First-principles data

## SiO2-Y2O3-Ta2O5-Al2O3 glass (20.9 mol% Y2O3, 20.1 mol% Ta2O5 and 8.2 mol% Al2O3, balance SiO2)
hybrid DFT (HSE06) results
remark: a learned potential made the glass
calculated bandgap with tail states: 5.259 eV

## triclinic KCsSiO₃ in P-1
DFT (r2SCAN) results
2p-projected electron count per O site in the occupied bands: 5.2
centre of gravity of the occupied O 2p states with respect to the top of the valence band: -1.98 eV

## orthorhombic AlB₂P₃ in Pmm2, neutral B vacancy (site 3 of 3), 48-atom supercell, referenced to the pure elements
DFT (r2SCAN) results
defect formation enthalpy ΔHf: 2.56 eV

## monoclinic Tl₂CO₃ in C2/m
r2SCAN and r2SCAN+rVV10 results
static dielectric constant: 16.0
expt.: static permittivity 17 (at 400 MHz)

## triclinic C₆H₁₂O₁₄P₂Zn in P-1, free carriers (electrons)
HSE06+SOC results
peak τ-scaled power factor σS²/τ at 300 K: 8.0 ×10¹⁰ W/(m K² s)
peak τ-scaled power factor σS²/τ at 600 K: 11 ×10¹⁰ W/(m K² s)
peak τ-scaled power factor σS²/τ at 900 K: 12 ×10¹⁰ W/(m K² s)

## trirutile MnSb₂O₆
r2SCAN+U results
ΔE_hull: 9 meV per atom
density ρ: 6.21 g/cm^3
DFT+SOC formation energy: -1.773 eV/atom

## trigonal CrAg₂GdO₄ in P-3m1
r2SCAN+U results
effective valence band density of states (300 K): 1.4e+20 cm⁻³
splitting between the top valence band and the next same-spin band: 0.15 eV
energy separation between the spin-up and spin-down valence-band maxima: 0.24 eV

## NaZn(BH4)3 in P21/c
DFT (r2SCAN) results
m*h (10° off [10−1]): 2.5 m_0
b-axis hole effective mass: 6.4 m_0
m*h (21° off [101]): 11 m_0

## orthorhombic Fe₂AsO in Imma
CHGNet 0.3.0 (machine-learned potential) results
remark: without LO-TO splitting
highest optical phonon frequency at Γ: 678 1/cm

## diamond cubic Si in Fd-3m, pair made of interstitial Ni and a P substitutional
DFT (r2SCAN) results
complex binding energy for P_Si• + Niᵢ× → (P_Si-Niᵢ)• (isolated defects minus complex): -0.05 eV

## orthorhombic IrCaSi₂ in Cmcm
DFT (r2SCAN) results
intraband plasma frequency: 4.40 eV
root-mean-square Fermi velocity: 6.47 ×10⁵ m/s
ρ0 × λ: 17.5 ×10⁻¹⁶ Ω m²
ωp,min: 3.33 eV
Drude plasma energy (maximum over directions): 5.45 eV
figure of merit ρλ along the optimal transport axis: 12.2 ×10⁻¹⁶ Ω m²

## orthorhombic AcTmO₃ in Pnma
DFT (r2SCAN) results
modulus of elasticity in shear: 75 GPa
Young's modulus: 192 GPa

## orthorhombic Hg₂K₂Sb₂Te₅Se in Pmn2₁
DFT (r2SCAN) results
E_f: -0.50 eV/atom

## V2RhC in R3m
DFT (r2SCAN) results
perceptual lightness L*: 84
a*: 0.00
b*: 2
C*: 2

## tetragonal SnHf₄Ge in P4/mcc
DFT (r2SCAN) results
Im ε_inter at ħω = 3 eV: 15
Im ε_inter at ħω = 5 eV: 9.1

## orthorhombic CdZnAt₄ in P222₁
DFT (PBEsol) results
calculated direct band gap: 1.506 eV